DFT results

Crystal & Symmetry & System & Method & Remark & Longest distance from In to its first shell of neighbours [Å] \\
\hline
Cr2InB2 & Cmmm & +4.5% uniaxial strain along [010] & r2SCAN & doubtful & 2.958 \\